Computed values

Formula	Space group	Theory	Mg-site V_zz [×10²¹ V/m²]	(V_xx − V_yy)/V_zz at the Mg site	Magnitude of C_Q(Mg) [MHz]	Mg NQR frequency ν_NQR (highest line) [MHz]	Ga-site V_zz [×10²¹ V/m²]	(V_xx − V_yy)/V_zz at the Ga site
GaAu3Mg	Pmmn	DFT (r2SCAN)	1.85	0.87	8.91	2.41	-8.57	0.26